compound  symmetry  method  remark  result
Al2 Mn1 Re3  Amm2  r2SCAN  -  unit cell volume 162.9 Å³; number of formula units Z 2; volume per atom 13.57 Å³
Ba1 Pb3  Pm$\bar{3}$m  mBEEF  -  unit cell volume (Z = 1) 132.0 Å³
Co1 Se1 Y2  Cmcm  r2SCAN  -  unit cell volume 365.0 Å³; number of atoms in the cell 16
F6 Fe1 Fr1  R$\bar{3}$m  HSE06  doubtful: two programs disagree under PBEsol  unit cell volume (hexagonal axes) 460.8 Å³; number of atoms in the cell 24; volume per atom 19.20 Å³
Cd1 Ti4  Fmmm  r2SCAN+SOC  -  unit cell volume (20 atoms) 356.4 Å³
PtBr4  P2/c  r2SCAN+rVV10  -  unit cell volume (10 atoms) 274.9 Å³; volume per atom 27.49 Å³
Ga1 Sc2 Zn1  P4/mmm  SG4  -  unit cell volume (Z = 1) 72.51 Å³
Li2BaNd2Sc2Te6  R-3m  r2SCAN  -  unit cell volume (hexagonal axes) 1138 Å³; number of atoms in the cell 39
Cu4Mn3FeIn8O20  Pm  r2SCAN+U  -  unit cell volume (Z = 1) 457.2 Å³; volume per atom 12.70 Å³
Ni4SiGe3  Pm  PBE  -  unit cell volume 107.2 Å³; number of formula units Z 1
O3 Pb2  P2$_1$/c  r2SCAN  -  unit cell volume (Z = 4) 313.2 Å³; volume per atom 15.66 Å³
hexagonal LaBr3  P63/m  r2SCAN  -  unit cell volume 254.7 Å³; number of atoms in the cell 8; volume per atom 31.84 Å³